First-principles data

crystal; symmetry; method; Sn 5p electron count per atom (filled states); occupied Sn 5p band centre relative to E_F [eV]
Ba2CaAg3Sn4; P-4m2; r²SCAN; 3.4; -1.72